Task: estimate the DFT (r2SCAN) result for GeNbO4 (space group Cc, monoclinic).
Answer: unit cell volume (Z = 8) 567.4 Å³ and volume per atom 11.82 Å³

Q: What does rVV10 give for Mo2SSe3 (space group Pmm2, orthorhombic)?
A: The unit cell volume (12 atoms) is 247.7 Å³ and the volume per atom is 20.64 Å³.

Q: What does DFT-PBEsol give for GaAlO3 (space group Cm)?
A: The volume of the conventional unit cell is 200.2 Å³, the number of atoms in the cell is 20 and the volume per atom is 10.01 Å³.

Q: What does DFT (r2SCAN) give for Sc2WO5 (space group Pmm2)?
A: The cell volume (8 atoms) is 101.7 Å³.

Task: estimate the hybrid DFT (HSE06) result for InMg2SbO6 (space group R3, rhombohedral).
Answer: unit-cell volume (hexagonal axes) 335.4 Å³ and number of formula units Z 3

Task: estimate the DFT-PBEsol result for W31Ba (space group Fm-3m, cubic).
Answer: cell volume V 2039 Å³ and number of atoms in the cell 128

Q: What does CHGNet 0.3.0 (machine-learned potential) give for BiRuNaSbO6 (space group R3, rhombohedral)?
A: The volume of the unit cell (hexagonal axes, 30 atoms) is 410.8 Å³.

Task: estimate the DFT (r2SCAN) result for Mn3Mg2Se3S2 (space group I4/mmm, tetragonal).
Answer: volume of the unit cell (Z = 2) 381.6 Å³